Simulation summary

GAM predicts that Ta3Ir6Cu2Au intermetallic (space group #71) has a calculated band gap of 0.0 eV. a hydrogen-like model (on r2SCAN's band mass) predicts that an interstitial F atom in Cu2ZnSnSe2S2 (space group #42) (remark: a hydrogen-like estimate) has a defect's acceptor level, above the valence-band top of 0.04 eV and a defect's deepest level, from the nearer band edge of 0.04 eV. r2SCAN with HSE06 band edges gives substitutional Co on the Zn site in double perovskite Ba2ZnMoO6 (remark: further charges may be stable) a zero phonon line (electron capture at charge +2) of 1.92 eV, a relaxation energy (electron capture at charge +2) of 0.75 eV, a mean phonon energy (electron capture at charge +2) of 76 meV, a lower bound on the Huang Rhys factor (electron capture at charge +2) of 9.8 and an emission peak if radiative (electron capture at charge +2) of 1.17 eV. r2SCAN meta-GGA gives barium copper ruthenium oxide (Ba3CuRu2O9) (space group #12) a nearest neighbours (Ru–O) of 1.88 Å, a nearest neighbours (Cu–O) of 1.99 Å and a nearest neighbours (Ba–O) of 2.75 Å. r2SCAN+rVV10 predicts that thallium terbium dysprosium selenide (Tl3Tb2DySe6) (space group #12) has an electron mass (along a) of 0.49 m_e, an electron mass (along b) of 0.51 m_e and an electron mass (normal to the ab plane) of 4.8 m_e. r2SCAN meta-GGA gives Hf4RuRh3 (space group P4/mmm) a volume of 17 Å³/atom. r2SCAN meta-GGA predicts that Y2CuGa3 intermetallic (space group #69) has an electrons per atom (filled shells, Y 4d) of 2.1, a band centre from the Fermi level (filled shells, Y 4d) of -2.26 eV, an electrons per atom (filled shells, Cu 3d) of 9.7, a band centre from the Fermi level (filled shells, Cu 3d) of -3.26 eV, an electrons per atom (filled shells, Ga 4s) of 1.1 and a band centre from the Fermi level (filled shells, Ga 4s) of -6.84 eV. r2SCAN meta-GGA predicts that Al on Zr's site next to C on O's site in monoclinic ZrO2 (space group P21/c) has a lowest energy found relative to the nearest pair (charge -3, 3.88 Å apart) of -0.18 eV, a lowest energy found relative to the nearest pair (charge -3, 4.05 Å apart) of 0.05 eV, a lowest energy found relative to the nearest pair (charge -3, 4.27 Å apart) of -0.27 eV, a lowest energy found relative to the nearest pair (charge -3, 4.4 Å apart) of -0.23 eV, a lowest energy found relative to the nearest pair (charge -3, 4.47 Å apart) of 0.03 eV and a lowest energy found relative to the nearest pair (charge -3, 4.52 Å apart) of -0.17 eV. r2SCAN meta-GGA predicts that InSiO3 (space group #162) has a volume of 14 Å³/atom. r2SCAN meta-GGA predicts that Ti2GaC MAX phase (space group P63/mmc) has a permittivity at 633 nm (ε1) of 5.1 and a permittivity at 633 nm (ε2) of 21. r2SCAN meta-GGA predicts that ScMgMo intermetallic (space group #129) has a width of hyperbolic range of 0.00 eV and a mean interband ε2 from 800 to 2500 nm of 48. r2SCAN meta-GGA predicts that YPO4 (space group #14) (at T = 300 K) has a cubic forces at classical thermal displacements percent of harmonic of 13, a four phonon percent of heat carrying phonons scattering of 10 and a tunnelling percent of conductivity of 11. r2SCAN meta-GGA predicts that lithium tantalum niobium oxide (Li8TaNb7O24) (space group #146) has a shear modulus of 70 GPa and a Young's modulus of 176 GPa. DD-RSH-CAM predicts that a Hf-on-Lu antisite in lutetium hafnium oxide (Lu4Hf3O12) (space group #2) (2i position, fractional coordinates 0.39, 0.7, 0.87) has a transition level above valence band (+1/-1) of 6.36 eV and a transition level below conduction band (+1/-1) of 1.08 eV. r2SCAN+rVV10 gives C4H7ONICl (space group #2) an elastic constant (C45) of -2.5 GPa, an elastic constant (C46) of -2.6 GPa and an elastic constant (C56) of 3.4 GPa. r2SCAN with HSE06 band edges gives Be on Y's site in cubic Y2O3 (space group Ia-3) (site 8a at 0 0 0, in the growth that favours it most) a formation energy with Fermi level in mid gap of 2.36 eV.